{"formula": "cubic Ba₄CrSn₃O₁₂", "sg": "Im3̄m", "xc": "r2SCAN+U", "mean Bader basin volume (Ba) [Å³]": 21.1, "mean Bader basin volume (Cr) [Å³]": 7.2, "mean Bader basin volume (Sn) [Å³]": 9.5, "mean Bader basin volume (O) [Å³]": 12.7}
{"formula": "K2Au2PaTe4", "sg": "C2/m", "xc": "r2SCAN+rVV10", "mean Bader basin volume (K) [Å³]": 22.0, "mean Bader basin volume (Au) [Å³]": 28.4, "mean Bader basin volume (Pa) [Å³]": 22.1, "mean Bader basin volume (Te) [Å³]": 42.3}
{"formula": "monoclinic Hg₂CdBr₆", "sg": "C2/m", "xc": "r2SCAN+rVV10", "mean Bader basin volume (Hg) [Å³]": 22.3, "mean Bader basin volume (Cd) [Å³]": 17.3, "mean Bader basin volume (Br) [Å³]": 35.8}
{"formula": "AgCuAs2Se4", "sg": "Fmm2", "xc": "r2SCAN+rVV10", "mean Bader basin volume (Ag) [Å³]": 19.1, "mean Bader basin volume (Cu) [Å³]": 13.2, "mean Bader basin volume (As) [Å³]": 19.0, "mean Bader basin volume (Se) [Å³]": 23.6}
{"formula": "orthorhombic Ba₃Si₅", "sg": "Cmcm", "xc": "r2SCAN meta-GGA", "mean Bader basin volume (Ba) [Å³]": 28.6, "mean Bader basin volume (Si) [Å³]": 27.7}
{"formula": "Y2Fe2Ga2C", "sg": "C2/m", "xc": "r2SCAN meta-GGA", "mean Bader basin volume (Y) [Å³]": 15.3, "mean Bader basin volume (Fe) [Å³]": 14.4, "mean Bader basin volume (Ga) [Å³]": 22.1, "mean Bader basin volume (C) [Å³]": 14.4}
{"formula": "monoclinic Ra(IO₃)₂", "sg": "C2/c", "xc": "r2SCAN meta-GGA", "mean Bader basin volume (Ra) [Å³]": 28.0, "mean Bader basin volume (I) [Å³]": 18.7, "mean Bader basin volume (O) [Å³]": 16.8}
{"formula": "orthorhombic Sr₃Ir₃Zn", "sg": "Cmcm", "xc": "r2SCAN meta-GGA", "mean Bader basin volume (Sr) [Å³]": 19.7, "mean Bader basin volume (Ir) [Å³]": 30.0, "mean Bader basin volume (Zn) [Å³]": 19.2}
{"formula": "α-Bi₄(P₂Se₆)₃", "xc": "r2SCAN+rVV10", "mean Bader basin volume (Bi) [Å³]": 23.7, "mean Bader basin volume (P) [Å³]": 14.7, "mean Bader basin volume (Se) [Å³]": 31.5}
{"formula": "cubic MgPd₇", "sg": "Fm3̄m", "xc": "r2SCAN meta-GGA", "mean Bader basin volume (Mg) [Å³]": 5.3, "mean Bader basin volume (Pd) [Å³]": 16.4}
{"formula": "monoclinic Li₃Mn₃CrO₈", "sg": "C2/m", "xc": "r2SCAN+U", "mean Bader basin volume (Li) [Å³]": 3.1, "mean Bader basin volume (Mn) [Å³]": 7.4, "mean Bader basin volume (Cr) [Å³]": 7.5, "mean Bader basin volume (O) [Å³]": 13.0}
{"formula": "K3LiNp2S6", "sg": "C2/m", "xc": "r2SCAN+rVV10", "mean Bader basin volume (K) [Å³]": 20.8, "mean Bader basin volume (Li) [Å³]": 4.3, "mean Bader basin volume (Np) [Å³]": 19.2, "mean Bader basin volume (S) [Å³]": 33.3}
{"formula": "triclinic C₈H₂₀Br₂CoO₆", "sg": "P1̄", "xc": "r2SCAN+rVV10", "mean Bader basin volume (Co) [Å³]": 9.9, "mean Bader basin volume (H) [Å³]": 5.5, "mean Bader basin volume (C) [Å³]": 7.6, "mean Bader basin volume (O) [Å³]": 13.6, "mean Bader basin volume (Br) [Å³]": 36.2}
{"formula": "cubic Ca₆Bi₂ON", "sg": "Fm3̄m", "xc": "r2SCAN meta-GGA", "mean Bader basin volume (Ca) [Å³]": 14.6, "mean Bader basin volume (Bi) [Å³]": 52.9, "mean Bader basin volume (O) [Å³]": 17.2, "mean Bader basin volume (N) [Å³]": 19.4}
{"formula": "orthorhombic MgInGa₄", "sg": "Immm", "xc": "r2SCAN meta-GGA", "mean Bader basin volume (Mg) [Å³]": 7.0, "mean Bader basin volume (In) [Å³]": 24.6, "mean Bader basin volume (Ga) [Å³]": 22.5}
{"formula": "Zr6GaC4", "sg": "Cmcm", "xc": "r2SCAN meta-GGA", "mean Bader basin volume (Zr) [Å³]": 13.6, "mean Bader basin volume (Ga) [Å³]": 25.4, "mean Bader basin volume (C) [Å³]": 15.1}
{"formula": "orthorhombic La₄YC₁₀", "sg": "Fmmm", "xc": "r2SCAN meta-GGA", "mean Bader basin volume (La) [Å³]": 20.3, "mean Bader basin volume (Y) [Å³]": 15.1, "mean Bader basin volume (C) [Å³]": 15.2}
{"formula": "tetragonal Y₄Rh₃Ga₁₆", "sg": "P4/mmm", "xc": "r2SCAN meta-GGA", "mean Bader basin volume (Y) [Å³]": 15.3, "mean Bader basin volume (Rh) [Å³]": 20.0, "mean Bader basin volume (Ga) [Å³]": 18.2}
{"formula": "trigonal Zn₃P₂S₈", "sg": "P3̄m1", "xc": "r2SCAN meta-GGA", "mean Bader basin volume (Zn) [Å³]": 11.3, "mean Bader basin volume (P) [Å³]": 10.3, "mean Bader basin volume (S) [Å³]": 27.8}
{"formula": "Nb2Rh3Pd3", "sg": "Pmmm", "xc": "r2SCAN meta-GGA", "mean Bader basin volume (Nb) [Å³]": 12.4, "mean Bader basin volume (Rh) [Å³]": 15.8, "mean Bader basin volume (Pd) [Å³]": 15.5}
{"formula": "orthorhombic ZrBrCl₂", "sg": "Amm2", "xc": "r2SCAN+rVV10", "mean Bader basin volume (Zr) [Å³]": 13.3, "mean Bader basin volume (Br) [Å³]": 35.5, "mean Bader basin volume (Cl) [Å³]": 31.4}
{"formula": "In13Sn3", "sg": "Amm2", "xc": "r2SCAN meta-GGA", "mean Bader basin volume (In) [Å³]": 26.3, "mean Bader basin volume (Sn) [Å³]": 28.7}
{"formula": "orthorhombic Ta₅W₆Mo", "sg": "Immm", "xc": "r2SCAN meta-GGA", "mean Bader basin volume (Ta) [Å³]": 14.6, "mean Bader basin volume (W) [Å³]": 18.5, "mean Bader basin volume (Mo) [Å³]": 15.5}
{"formula": "AgRuO4", "sg": "P-1", "xc": "r2SCAN meta-GGA", "mean Bader basin volume (Ag) [Å³]": 17.3, "mean Bader basin volume (Ru) [Å³]": 10.0, "mean Bader basin volume (O) [Å³]": 12.1}
{"formula": "monoclinic zinc orthotellurate", "sg": "P2₁/c", "xc": "r2SCAN meta-GGA", "mean Bader basin volume (Zn) [Å³]": 9.2, "mean Bader basin volume (Te) [Å³]": 8.4, "mean Bader basin volume (O) [Å³]": 11.6}
{"formula": "KAgAl2Br8", "sg": "P-3", "xc": "r2SCAN+rVV10", "mean Bader basin volume (K) [Å³]": 25.6, "mean Bader basin volume (Ag) [Å³]": 19.9, "mean Bader basin volume (Al) [Å³]": 5.3, "mean Bader basin volume (Br) [Å³]": 39.0}
{"formula": "triclinic ZnCl₂·3H₂O", "sg": "P1̄", "xc": "r2SCAN+rVV10", "mean Bader basin volume (Zn) [Å³]": 10.5, "mean Bader basin volume (O) [Å³]": 17.8, "mean Bader basin volume (H) [Å³]": 2.2, "mean Bader basin volume (Cl) [Å³]": 31.3}
{"formula": "Ru2MoGa", "sg": "P4/mmm", "xc": "r2SCAN meta-GGA", "mean Bader basin volume (Ru) [Å³]": 15.9, "mean Bader basin volume (Mo) [Å³]": 13.3, "mean Bader basin volume (Ga) [Å³]": 10.9}
{"formula": "rhombohedral Ca₂IrB", "sg": "R3m", "xc": "r2SCAN+rVV10", "mean Bader basin volume (Ca) [Å³]": 18.6, "mean Bader basin volume (Ir) [Å³]": 29.4, "mean Bader basin volume (B) [Å³]": 11.2}
{"formula": "tetragonal La₂ScCu", "sg": "P4mm", "xc": "r2SCAN meta-GGA", "mean Bader basin volume (La) [Å³]": 32.6, "mean Bader basin volume (Sc) [Å³]": 16.5, "mean Bader basin volume (Cu) [Å³]": 26.1}
{"formula": "tetragonal Ca₂AgGa₇", "sg": "P4̄m2", "xc": "r2SCAN meta-GGA", "mean Bader basin volume (Ca) [Å³]": 14.8, "mean Bader basin volume (Ag) [Å³]": 22.3, "mean Bader basin volume (Ga) [Å³]": 20.9}
{"formula": "TiVPd", "sg": "P4/nmm", "xc": "r2SCAN meta-GGA", "mean Bader basin volume (Ti) [Å³]": 10.6, "mean Bader basin volume (V) [Å³]": 15.2, "mean Bader basin volume (Pd) [Å³]": 19.1}